According to r2SCAN+U, VSb3(PO4)4 (space group Pm) has a site moments (V) of 1.50 μB. According to r2SCAN meta-GGA, HfCo4In (space group F-43m) has a site moments (Hf) of -0.31 μB and a site moments (Co) of 1.82 μB.